Calculated properties

Crystal & Space group & Method & Sizes of spin moments (with spin-orbit coupling, Au) [μB] \\
\hline
AuSe6Cl2 & P-1, No. 2 & r2SCAN+rVV10 & 0.31 \\